At the r2SCAN level, ZnPd3Zr2 (space group P4mm, tetragonal) shows a distance to the convex hull of 0.0 meV per atom, an E_coh of 4.90 eV atom⁻¹, a density of states at the Fermi energy of 0.49 per eV per atom, a bare Sommerfeld coefficient of 6.90 mJ/(mol K²) and a ρ_calc of 9.16 g/cm^3.

At the r2SCAN level, SnZnPt (space group F-43m, cubic) shows a distance to the convex hull of 8 meV per atom, an E_coh of 3.96 eV atom⁻¹, a density of states at the Fermi energy of 0.36 per eV per atom, a bare Sommerfeld coefficient of 2.58 mJ/(mol K²), a ρ_calc of 10.75 g/cm^3 and a heat of formation with spin-orbit effects included of -0.474 eV atom⁻¹.

At the r2SCAN level, Ba2SrCa6 (space group C2/m) shows a distance to the convex hull of 18 meV per atom, an E_coh of 2.03 eV atom⁻¹, a density of states at the Fermi energy of 0.79 per eV per atom, a bare Sommerfeld coefficient of 16.65 mJ/(mol K²) and a ρ_calc of 2.24 g/cm^3.

At the r2SCAN level, AlZn3Ag4La2 (space group P-4m2, tetragonal) shows a distance to the convex hull of 61 meV per atom, an E_coh of 3.01 eV atom⁻¹, a density of states at the Fermi energy of 0.71 per eV per atom, a bare Sommerfeld coefficient of 16.8 mJ/(mol K²) and a ρ_calc of 7.34 g/cm^3.

At the r2SCAN level, CoFeBaP2 (space group I-4m2, tetragonal) shows a distance to the convex hull of 18 meV per atom, an E_coh of 4.46 eV atom⁻¹, a density of states at the Fermi energy of 0.49 per eV per atom, a bare Sommerfeld coefficient of 5.75 mJ/(mol K²) and a ρ_calc of 5.68 g/cm^3.

At the r2SCAN level, Zn6YBa2 (space group P6/mmm, hexagonal) shows a distance to the convex hull of 116 meV per atom, an E_coh of 2.09 eV atom⁻¹, a density of states at the Fermi energy of 0.80 per eV per atom, a bare Sommerfeld coefficient of 17.01 mJ/(mol K²) and a ρ_calc of 5.61 g/cm^3.

According to r2SCAN, Ca2MgSn (space group Fm-3m) has a distance to the convex hull of 106 meV per atom, an E_coh of 2.76 eV atom⁻¹, a density of states at the Fermi energy of 0.36 per eV per atom, a bare Sommerfeld coefficient of 3.40 mJ/(mol K²), a ρ_calc of 3.26 g/cm^3 and a heat of formation with spin-orbit effects included of -0.472 eV atom⁻¹.

At the r2SCAN+rVV10 level, AsTe2 (space group Pnma) shows a distance to the convex hull of 95 meV per atom, an E_coh of 2.60 eV atom⁻¹, a density of states at the Fermi energy of 0.31 per eV per atom, a bare Sommerfeld coefficient of 2.19 mJ/(mol K²), a ρ_calc of 6.28 g/cm^3 and a heat of formation with spin-orbit effects included of 0.091 eV atom⁻¹.

At the r2SCAN level, Al3Ni2Mg2 (space group C2/m, monoclinic) shows a distance to the convex hull of 67 meV per atom, an E_coh of 3.75 eV atom⁻¹, a density of states at the Fermi energy of 0.28 per eV per atom, a bare Sommerfeld coefficient of 4.62 mJ/(mol K²) and a ρ_calc of 3.80 g/cm^3.

At the r2SCAN level, InNiY2 (space group P4/mmm, tetragonal) shows a distance to the convex hull of 65 meV per atom, an E_coh of 4.29 eV atom⁻¹, a density of states at the Fermi energy of 0.52 per eV per atom, a bare Sommerfeld coefficient of 4.96 mJ/(mol K²) and a ρ_calc of 6.39 g/cm^3.

According to r2SCAN+rVV10, Sn2Ba6NS (space group Fm-3m, cubic) has a distance to the convex hull of 84 meV per atom, an E_coh of 3.87 eV atom⁻¹, a density of states at the Fermi energy of 0.79 per eV per atom, a bare Sommerfeld coefficient of 18.5 mJ/(mol K²), a ρ_calc of 4.88 g/cm^3 and a heat of formation with spin-orbit effects included of -1.052 eV atom⁻¹.

According to r2SCAN, Nb3NiC (space group Cmcm) has a distance to the convex hull of 56 meV per atom, an E_coh of 6.71 eV atom⁻¹, a density of states at the Fermi energy of 0.71 per eV per atom, a bare Sommerfeld coefficient of 8.40 mJ/(mol K²) and a ρ_calc of 8.20 g/cm^3.

At the r2SCAN level, Heusler GaNi2Sc shows a distance to the convex hull of 26 meV per atom, an E_coh of 4.60 eV atom⁻¹, a density of states at the Fermi energy of 0.57 per eV per atom, a bare Sommerfeld coefficient of 5.40 mJ/(mol K²) and a ρ_calc of 7.18 g/cm^3.

At the r2SCAN level, Ga2Ag3Sc2 (space group Cmmm, orthorhombic) shows a distance to the convex hull of 60 meV per atom, an E_coh of 3.54 eV atom⁻¹, a density of states at the Fermi energy of 0.52 per eV per atom, a bare Sommerfeld coefficient of 8.61 mJ/(mol K²) and a ρ_calc of 7.21 g/cm^3.

At the r2SCAN level, Co9Ti2Y (space group R-3m, rhombohedral) shows a distance to the convex hull of 49 meV per atom, an E_coh of 4.81 eV atom⁻¹, a density of states at the Fermi energy of 1.05 per eV per atom, a bare Sommerfeld coefficient of 29.6 mJ/(mol K²) and a ρ_calc of 7.62 g/cm^3.

At the r2SCAN level, Pu2PdN2 (space group I4/mmm, tetragonal) shows a distance to the convex hull of 0.0 meV per atom, an E_coh of 5.30 eV atom⁻¹, a density of states at the Fermi energy of 0.19 per eV per atom, a bare Sommerfeld coefficient of 2.20 mJ/(mol K²), a ρ_calc of 13.03 g/cm^3 and a heat of formation with spin-orbit effects included of -1.276 eV atom⁻¹.

At the r2SCAN level, Al3La2Ge2 (space group C2/m, monoclinic) shows a distance to the convex hull of 145 meV per atom, an E_coh of 4.31 eV atom⁻¹, a density of states at the Fermi energy of 0.38 per eV per atom, a bare Sommerfeld coefficient of 6.23 mJ/(mol K²) and a ρ_calc of 5.33 g/cm^3.

According to r2SCAN, Rh2RuLa8 (space group C2/m, monoclinic) has a distance to the convex hull of 70 meV per atom, an E_coh of 4.80 eV atom⁻¹, a density of states at the Fermi energy of 0.96 per eV per atom, a bare Sommerfeld coefficient of 24.9 mJ/(mol K²) and a ρ_calc of 6.41 g/cm^3.

At the r2SCAN level, Au2Ca (space group P6/mmm, hexagonal) shows a distance to the convex hull of 17 meV per atom, an E_coh of 3.72 eV atom⁻¹, a density of states at the Fermi energy of 0.31 per eV per atom, a bare Sommerfeld coefficient of 2.22 mJ/(mol K²), a ρ_calc of 10.64 g/cm^3 and a heat of formation with spin-orbit effects included of -0.742 eV atom⁻¹.

At the r2SCAN level, Ir2SrP2 (space group C2/c, monoclinic) shows a distance to the convex hull of 67 meV per atom, an E_coh of 5.53 eV atom⁻¹, a density of states at the Fermi energy of 0.25 per eV per atom, a bare Sommerfeld coefficient of 3.00 mJ/(mol K²), a ρ_calc of 9.16 g/cm^3 and a heat of formation with spin-orbit effects included of -0.956 eV atom⁻¹.

At the r2SCAN level, AlZnAgLa (space group F-43m, cubic) shows a distance to the convex hull of 124 meV per atom, an E_coh of 3.27 eV atom⁻¹, a density of states at the Fermi energy of 0.35 per eV per atom, a bare Sommerfeld coefficient of 3.32 mJ/(mol K²) and a ρ_calc of 6.64 g/cm^3.

According to r2SCAN, Sc2Ni2Sn (space group Immm) has a distance to the convex hull of 34 meV per atom, an E_coh of 4.70 eV atom⁻¹, a density of states at the Fermi energy of 0.62 per eV per atom, a bare Sommerfeld coefficient of 7.25 mJ/(mol K²), a ρ_calc of 6.33 g/cm^3 and a heat of formation with spin-orbit effects included of -0.574 eV atom⁻¹.

At the r2SCAN level, Ti4V2Ga3 (space group C2/m) shows a distance to the convex hull of 106 meV per atom, an E_coh of 4.40 eV atom⁻¹, a density of states at the Fermi energy of 0.71 per eV per atom, a bare Sommerfeld coefficient of 15.03 mJ/(mol K²) and a ρ_calc of 5.97 g/cm^3.

According to r2SCAN, ZrTiCo4 (space group F-43m) has a distance to the convex hull of 63 meV per atom, an E_coh of 5.10 eV atom⁻¹, a density of states at the Fermi energy of 0.62 per eV per atom, a bare Sommerfeld coefficient of 8.76 mJ/(mol K²) and a ρ_calc of 7.83 g/cm^3.

According to r2SCAN, Y3S4 (space group I4/mmm) has a distance to the convex hull of 37 meV per atom, an E_coh of 5.80 eV atom⁻¹, a density of states at the Fermi energy of 0.23 per eV per atom, a bare Sommerfeld coefficient of 3.85 mJ/(mol K²) and a ρ_calc of 3.95 g/cm^3.

According to r2SCAN, YLa6Ca (space group P4/mmm, tetragonal) has a distance to the convex hull of 12 meV per atom, an E_coh of 3.71 eV atom⁻¹, a density of states at the Fermi energy of 0.70 per eV per atom, a bare Sommerfeld coefficient of 13.12 mJ/(mol K²) and a ρ_calc of 5.14 g/cm^3.

According to r2SCAN, TaYN2 (space group P6_3/mmc, hexagonal) has a distance to the convex hull of 24 meV per atom, an E_coh of 7.05 eV atom⁻¹, a density of states at the Fermi energy of 0.02 per eV per atom, a bare Sommerfeld coefficient of 0.20 mJ/(mol K²), a ρ_calc of 10.26 g/cm^3 and a heat of formation with spin-orbit effects included of -1.628 eV atom⁻¹.

According to r2SCAN, Al3Fe4Si (space group P4/mmm, tetragonal) has a distance to the convex hull of 30 meV per atom, an E_coh of 4.49 eV atom⁻¹, a density of states at the Fermi energy of 0.38 per eV per atom, a bare Sommerfeld coefficient of 7.20 mJ/(mol K²) and a ρ_calc of 5.82 g/cm^3.

At the r2SCAN level, AlMg3 (space group I4/mmm, tetragonal) shows a distance to the convex hull of 34 meV per atom, an E_coh of 2.16 eV atom⁻¹, a density of states at the Fermi energy of 0.38 per eV per atom, a bare Sommerfeld coefficient of 3.60 mJ/(mol K²) and a ρ_calc of 2.00 g/cm^3.

According to r2SCAN, Ga5PdSc6 (space group Cmmm, orthorhombic) has a distance to the convex hull of 38 meV per atom, an E_coh of 4.22 eV atom⁻¹, a density of states at the Fermi energy of 0.59 per eV per atom, a bare Sommerfeld coefficient of 16.6 mJ/(mol K²) and a ρ_calc of 5.39 g/cm^3.

At the r2SCAN level, Ru2Zr3Si4 (space group C2/m, monoclinic) shows a distance to the convex hull of 76 meV per atom, an E_coh of 6.25 eV atom⁻¹, a density of states at the Fermi energy of 0.43 per eV per atom, a bare Sommerfeld coefficient of 9.18 mJ/(mol K²) and a ρ_calc of 6.61 g/cm^3.

At the r2SCAN level, GaCuPtNi (space group Pmmm, orthorhombic) shows a distance to the convex hull of 0.0 meV per atom, an E_coh of 4.66 eV atom⁻¹, a density of states at the Fermi energy of 0.28 per eV per atom, a bare Sommerfeld coefficient of 2.68 mJ/(mol K²), a ρ_calc of 12.63 g/cm^3 and a heat of formation with spin-orbit effects included of -0.381 eV atom⁻¹.